Simulation summary

| Crystal | Symmetry | Functional | Remark | Result |
|---|---|---|---|---|
| Ga$_{6}$VY$_{2}$ | P$\bar{3}$m1, No. 164 | r2SCAN meta-GGA | - | volume of the conventional unit cell (9 atoms) 167.8 Å³ |
| BiIn$_{4}$Sb$_{3}$ | I4mm, No. 107 | MACE-MPA-0 (machine-learned potential) | - | unit cell volume 500.8 Å³; number of formula units Z 2 |
| Zn$_{5}$CuRh$_{4}$ | P4/m, No. 83 | r2SCAN meta-GGA | - | unit cell volume (Z = 1) 131.6 Å³ |
| In$_{7}$ScSi$_{8}$O$_{28}$ | C2, No. 5 | r2SCANh | - | cell volume (88 atoms) 1042 Å³ |
| ScTaRuFe | P4mm | DFT (PBEsol) | - | cell volume 59.56 Å³; number of formula units Z 1; volume per atom 14.89 Å³ |
| CoTi | Pm-3m | SCAN | not the ground state | volume of the unit cell (Z = 1) 26.48 Å³; volume per atom 13.24 Å³ |
| SnCdK$_{2}$Br$_{6}$ | R3, No. 146 | AM05 | - | volume of the unit cell (hexagonal axes) 1037 Å³; number of atoms in the cell 30 |
| Al$_{3}$Ti | P6$_{3}$/mmc, No. 194 | rSCAN | - | volume of the unit cell (8 atoms) 124.7 Å³; volume per atom 15.59 Å³ |